Calculated properties

When K1 O3 P1 (P2_12_12_1) is calculated with r2SCAN meta-GGA, the cell volume (20 atoms) is 320.8 Å³. When ScB4 (scandium boride) (P4/mbm) is calculated with SevenNet-0 (machine-learned potential), the conventional cell volume is 188.9 Å³ and the number of formula units Z is 4.